Computed values

crystal & space group & theory & result \\
\hline
hexagonal Cu6AlBi & P-6m2, hexagonal & GGA-PBEsol & unit cell volume 110.0 Å³; number of atoms in the cell 8 \\
chalcopyrite-type LiPN$_{2}$ & - & PET-OMAD-S (machine-learned potential) & unit cell volume (Z = 4) 149.5 Å³ \\
VCo4Zn3 & P4/mmm & r²SCAN & unit cell volume (8 atoms) 93.76 Å³ \\
tetragonal KPN2 & I-42d, tetragonal & r2SCAN+rVV10 & unit cell volume (Z = 4) 196.5 Å³; volume per atom 12.28 Å³ \\
Ta$_{3}$Ru$_{5}$ & Pbam & r²SCAN & unit cell volume 243.5 Å³; number of atoms in the cell 16 \\
alpha-gallium oxide & R$\bar{3}$c & r2SCANh & unit cell volume (hexagonal axes) 286.3 Å³; number of atoms in the cell 30; volume per atom 9.545 Å³ \\
barium orthovanadate & R$\bar{3}$m & rVV10 & unit cell volume (hexagonal axes) 629.8 Å³; number of atoms in the cell 39 \\
GaB$_{5}$N$_{3}$P$_{3}$ & Cm & GGA-PBEsol & unit cell volume 233.6 Å³; number of atoms in the cell 24 \\